Calculated properties

Formula	Symmetry	Functional	Specific heat at constant volume at 298 K [J g⁻¹ K⁻¹]
SmRbTe₂	R3̄m, rhombohedral	r²SCAN+rVV10	0.200